Computed values

| crystal | space group | case | method | result |
|---|---|---|---|---|
| rhombohedral SrAl2Sb2 (strontium aluminum antimonide) | R-3m, #166 | Mössbauer hyperfine parameters of 121Sb | r²SCAN+rVV10 | Sb isomer shift δ (vs. InSb) 1.42 mm/s; antimony nuclear quadrupole coupling e²Qq 4.41 mm/s; principal EFG component V_zz at the Sb site -10.1 ×10²¹ V/m²; electric field gradient asymmetry η at the antimony nucleus 0.00 |
| tetragonal Ca2Ge2Sb | P4/mbm, #127 | Mössbauer hyperfine parameters of 121Sb | r²SCAN+rVV10 | Sb isomer shift δ (vs. InSb) -2.49 mm/s; antimony nuclear quadrupole coupling e²Qq 15.69 mm/s; principal EFG component V_zz at the Sb site -35.8 ×10²¹ V/m²; electric field gradient asymmetry η at the antimony nucleus 0.00 |
| triclinic SbS8Cl3 | P-1, #2 | Mössbauer hyperfine parameters of 121Sb | r²SCAN+rVV10 | Sb isomer shift δ (vs. InSb) -6.15 mm/s; antimony nuclear quadrupole coupling e²Qq 10.18 mm/s; principal EFG component V_zz at the Sb site -23.2 ×10²¹ V/m²; electric field gradient asymmetry η at the antimony nucleus 0.25 |
| monoclinic SbOBr | C2/m, #12 | Mössbauer hyperfine parameters of 121Sb | r²SCAN+rVV10 | Sb isomer shift δ (vs. InSb) -5.22 mm/s; antimony nuclear quadrupole coupling e²Qq 14.19 mm/s; principal EFG component V_zz at the Sb site -32.4 ×10²¹ V/m²; electric field gradient asymmetry η at the antimony nucleus 0.08 |
| monoclinic Sr6BiSb2P | P21/c, #14 | Mössbauer hyperfine parameters of 121Sb | r²SCAN+rVV10 | Sb isomer shift δ (vs. InSb) 1.09 mm/s; antimony nuclear quadrupole coupling e²Qq 2.62 mm/s; principal EFG component V_zz at the Sb site -5.98 ×10²¹ V/m²; electric field gradient asymmetry η at the antimony nucleus 0.59 |
| rhombohedral Cs4MnSb2Br12 | R-3m, #166 | Mössbauer hyperfine parameters of 121Sb | r²SCAN+rVV10 | Sb isomer shift δ (vs. InSb) -8.70 mm/s; antimony nuclear quadrupole coupling e²Qq 2.49 mm/s; principal EFG component V_zz at the Sb site -5.68 ×10²¹ V/m²; electric field gradient asymmetry η at the antimony nucleus 0.02 |
| hexagonal Sc6MnSb2 (scandium manganese antimonide) | P-62m, #189 | Mössbauer hyperfine parameters of 121Sb | r²SCAN | Sb isomer shift δ (vs. InSb) 1.83 mm/s; electric field gradient asymmetry η at the antimony nucleus 0.00 |
| monoclinic La6Sb2TeSe3 | C2/m, #12 | Mössbauer hyperfine parameters of 121Sb | r²SCAN+rVV10 | Sb isomer shift δ (vs. InSb) 1.20 mm/s; antimony nuclear quadrupole coupling e²Qq 0.34 mm/s |
| rhombohedral Sr3AgSbO6 | R-3c, #167 | Mössbauer hyperfine parameters of 121Sb | r²SCAN | Sb isomer shift δ (vs. InSb) 7.67 mm/s; antimony nuclear quadrupole coupling e²Qq -0.66 mm/s; principal EFG component V_zz at the Sb site 1.49 ×10²¹ V/m²; electric field gradient asymmetry η at the antimony nucleus 0.00 |
| triclinic C10H16ClN2S4Sb | P-1, #2 | Mössbauer hyperfine parameters of 121Sb | r²SCAN+rVV10 | Sb isomer shift δ (vs. InSb) -5.78 mm/s; antimony nuclear quadrupole coupling e²Qq 8.34 mm/s; principal EFG component V_zz at the Sb site -19.0 ×10²¹ V/m²; electric field gradient asymmetry η at the antimony nucleus 0.16 |
| tetragonal Pd9Sn2Sb (palladium tin antimonide) | P4/mmm, #123 | Mössbauer hyperfine parameters of 121Sb | r²SCAN | Sb isomer shift δ (vs. InSb) 0.53 mm/s; antimony nuclear quadrupole coupling e²Qq -0.86 mm/s; principal EFG component V_zz at the Sb site 1.96 ×10²¹ V/m²; electric field gradient asymmetry η at the antimony nucleus 0.00 |
| orthorhombic Eu2TiSbO7 | Ima2, #46 | Mössbauer hyperfine parameters of 121Sb | r²SCAN | Sb isomer shift δ (vs. InSb) 8.06 mm/s; antimony nuclear quadrupole coupling e²Qq -3.19 mm/s; principal EFG component V_zz at the Sb site 7.27 ×10²¹ V/m²; electric field gradient asymmetry η at the antimony nucleus 0.20 |
| monoclinic AgSbBr4 | C2/c, #15 | Mössbauer hyperfine parameters of 121Sb | r²SCAN+rVV10 | Sb isomer shift δ (vs. InSb) -8.49 mm/s; antimony nuclear quadrupole coupling e²Qq 3.58 mm/s; principal EFG component V_zz at the Sb site -8.16 ×10²¹ V/m²; electric field gradient asymmetry η at the antimony nucleus 0.82 |
| monoclinic Y6Sn2SbTe3 | C2/m, #12 | Mössbauer hyperfine parameters of 121Sb | r²SCAN+rVV10 | Sb isomer shift δ (vs. InSb) 1.63 mm/s; antimony nuclear quadrupole coupling e²Qq -0.85 mm/s; principal EFG component V_zz at the Sb site 1.94 ×10²¹ V/m²; electric field gradient asymmetry η at the antimony nucleus 0.52 |
| VAgSb | P4/nmm | 121Sb Mössbauer spectrum | r²SCAN | Sb isomer shift δ (vs. InSb) -0.80 mm/s; antimony nuclear quadrupole coupling e²Qq 7.50 mm/s; principal EFG component V_zz at the Sb site -17.1 ×10²¹ V/m²; electric field gradient asymmetry η at the antimony nucleus 0.00 |
| CrAm2SbO7 | Imma | 121Sb Mössbauer spectrum | r²SCAN | Sb isomer shift δ (vs. InSb) 7.60 mm/s; antimony nuclear quadrupole coupling e²Qq -5.19 mm/s; principal EFG component V_zz at the Sb site 11.8 ×10²¹ V/m²; electric field gradient asymmetry η at the antimony nucleus 0.31 |